DFT results

r²SCAN run on HfZrAl in P6₃/mmc, #194 finished: average QTAIM atomic volume of Hf = 20.0 Å³, average QTAIM atomic volume of Zr = 18.0 Å³, average QTAIM atomic volume of Al = 22.4 Å³
r2SCAN+rVV10 run on HfGeCl6 in P-31c finished: average QTAIM atomic volume of Hf = 11.5 Å³, average QTAIM atomic volume of Ge = 15.9 Å³, average QTAIM atomic volume of Cl = 30.8 Å³
r2SCAN+U run on CuMg₄O₅ in I4/mmm, #139 finished: average QTAIM atomic volume of Cu = 8.5 Å³, average QTAIM atomic volume of Mg = 4.5 Å³, average QTAIM atomic volume of O = 13.4 Å³
r2SCAN+rVV10 run on In₂AlF₅ in C2/c, #15 finished: average QTAIM atomic volume of In = 25.2 Å³, average QTAIM atomic volume of Al = 3.0 Å³, average QTAIM atomic volume of F = 13.2 Å³